P3̄m1 Ge₂Sb₂Te₅(0001)/C2/m In₂Si₂O₇(010) interface
functional: r²SCAN+rVV10 with HSE06 band edges
valence-band offset (film minus the substrate): 2.38 eV
conduction-band offset (film minus the substrate): -2.06 eV

chalcopyrite MgSiAs2 (I-42d), Si 2p3/2 core level
functional: HSE06
core-level binding energy referenced to the VBM: 99.67 eV

Mg₃Sb₂ (P3̄m1), Fe at the Mg position, 2d site at (1/3, 2/3, 0.37)
functional: r²SCAN+rVV10 with HSE06 band edges
remark: further charges may be stable
(1+/0) CTL above the VBM: 0.09 eV
(1+/0) CTL below the CBM: 0.53 eV
(0/1-) CTL above the VBM: 0.51 eV
(0/1-) CTL below the CBM: 0.11 eV

hexagonal FeGe (P6/mmm), under uniaxial strain of -3.6% in the [11̄00] direction, other dimensions fixed
functional: PET-OMat-S (machine-learned potential)
lowest Γ-point phonon frequency excluding acoustic modes (imaginary reported as negative): 137.2 1/cm

Ta5Mo2 (C2/m)
functional: r2SCAN
cell volume per atom: 17 Å3/atom

AgCoPO₄ (P1̄), temperature: 300 K
functional: r²SCAN+U
lattice thermal conductivity κL: 1.1 W/mK
isotopically pure lattice thermal conductivity: 1.1 W/mK
phonon thermal conductivity κph in grains of size 100 nm: 1.1 W/mK
thermal diffusivity of the lattice: 0.45 mm²/s
isochoric heat capacity Cv: 2.53 MJ/(m³ K)
specific-heat-weighted anharmonic phonon linewidth in percent of frequency: 5.3

ordered Mg₀.₅Cd₀.₅Y (P4mm)
functional: r2SCAN
computed energy band gap: 0.0 eV

HfScIr₂ (P4₂/mmc)
functional: r2SCAN
near-Fermi-level density of states (DOS, window half-width ≈ 0.4 eV): 0.664 states/eV per atom
energy relative to the ordered Fm3̄m structure: 5.879 meV/atom

NiAl (P2₁3)
functional: PBEsol+DMFT
long-time d-shell moment in the paramagnet (maximum over sites): 0.026 μ_B
largest instantaneous d-electron local moment: 0.948 μ_B
mass enhancement m*/m: 1.155

NaAgGa2Se4 (I-42m)
functional: MACE-MPA-0 (machine-learned potential)
formation enthalpy: -0.6 eV per atom

Tl₂Ag₂SnTe₄ (Fmm2)
functional: r²SCAN+rVV10
formation enthalpy: -0.2 eV per atom

Cu7Ag2 (P-31m)
functional: BEEF-vdW
formation enthalpy: 0.1 eV per atom

NbCo₂Rh (P4/mmm)
functional: r2SCAN
C11: 339 GPa
C12: 207 GPa
C13: 168 GPa
C33: 223 GPa
C44: 162 GPa
C66: 132 GPa

La₂CuGa₃ (Fmmm)
functional: r2SCAN
imaginary part of the interband dielectric function at 0.5 eV: 73
imaginary part of the interband dielectric function at 0.75 eV: 34
imaginary part of the interband dielectric function at 1 eV: 24
imaginary part of the interband dielectric function at 1.25 eV: 21
imaginary part of the interband dielectric function at 1.5 eV: 13
imaginary part of the interband dielectric function at 2 eV: 14

BaSr₂SnN (P4/mmm)
functional: PBEsol
formation enthalpy: -0.7 eV per atom

ordered W₀.₅Mo₀.₅Se₂ (P6̄m2), Re at the W position, optimal growth conditions for forming the defect
functional: r²SCAN+rVV10 with HSE06 band edges
energy of formation for net charge +1 with the electron chemical potential at the VBM: -0.08 eV
energy of formation for net charge 0 with the electron chemical potential at the VBM: 0.98 eV
energy of formation for net charge -1 with the electron chemical potential at the VBM: 2.78 eV

PrMnGe (P4/nmm)
functional: r2SCAN
bare plasma frequency ωpl: 0.24 eV
rms band velocity at the Fermi level: 1.51 ×10⁵ m/s
minimum plasma frequency: 0.21 eV
maximum plasma frequency: 0.25 eV

MgGeSb₂O₈ (C2/m)
functional: HSE06
formation enthalpy: -1.5 eV per atom

TlCr2PaO8 (C2/m)
functional: r2SCAN
6d orbital population per Pa atom (occupied states): 1.6
centroid of the occupied Pa 6d PDOS (E_VBM = 0): -5.26 eV
5f orbital population per Pa atom (occupied states): 1.5
centroid of the occupied Pa 5f PDOS (E_VBM = 0): -4.08 eV
2p orbital population per O atom (occupied states): 4.6
centroid of the occupied O 2p PDOS (E_VBM = 0): -4.25 eV

Bi₂SbTe₅ (R3m)
functional: r²SCAN+rVV10
formation enthalpy: -0.2 eV per atom

2H-MoS₂
functional: r²SCAN+rVV10
S11 + S12 at 0 K: 3.50 1/TPa
compliance coefficient S13 (0 K): -0.74 1/TPa
compliance coefficient S33 (0 K): 21.7 1/TPa

VMn₃ (Immm), double counting: fixed, bands: r2scan, kelvin: 600
functional: r²SCAN+DMFT at 600 K with a fixed double counting
magnetic-ion contribution to the states at the poorer edge of the DMFT gap (0 if there is no gap or a wide band sets it): 0.00 %

Hf(CN₂)₂ (Pbcn)
functional: HSE06
computed minimum direct energy gap: 4.14 eV

Ba₃LaTa₃O₁₂ (R3m)
functional: HSE06
computed energy band gap: 4.8 eV

AlPSe4 (C2/c)
functional: r²SCAN+rVV10
nearest-neighbour P–Se distance: 2.22 Å
nearest-neighbour Al–Se distance: 2.39 Å

LiCu₃ (R3̄m)
functional: SevenNet-l3i5 (machine-learned potential)
longitudinal wave speed cL in a polycrystal: 4.695 km/s
transverse elastic wave velocity in the polycrystal: 2.290 km/s
Debye temperature ΘD from the average sound velocity: 335.7 K

Cu6TiNbS8 (P-4m2)
functional: r2SCAN
ε′(633 nm): 7.6
dielectric loss factor ε″ at 633 nm wavelength: 0.85

Ba₂LaAu (P4/mmm)
functional: HSE06
computed energy band gap: 0.0 eV

Sr₃Ag₉Zn₂ (Immm)
functional: r2SCAN
unscreened free-carrier plasma energy ħω_p: 4.36 eV
smallest principal Drude plasma energy ħω_p: 3.85 eV
lowest-energy plasmon: 7.78 eV
plasmonic quality factor −ε1/ε2 at 633 nm: 1.3
percentage of solar radiation absorbed by an opaque slab: 24 %
visible light transmittance of a 10 nm film: 37 %

Na₂YHgF₈ (P1̄)
functional: r2SCAN
Na-site Vzz: 0.45 ×10²¹ V/m²
sodium electric field gradient (EFG) asymmetry parameter: 0.57
abs(CQ) for Na: 1.13 MHz
Na NQR frequency ν_NQR (highest line): 0.592 MHz
Y-site Vzz: 8.97 ×10²¹ V/m²
yttrium electric field gradient (EFG) asymmetry parameter: 0.65

Zr₅Fe₆Al (Immm)
functional: r2SCAN
magnetic moment: 0.6 μB/atom

Fe5O8 (C2/m)
functional: r²SCAN+U
√⟨u²⟩ per Cartesian component for Fe at 0 K: 0.040 Å
√⟨u²⟩ per Cartesian component for O at 0 K: 0.055 Å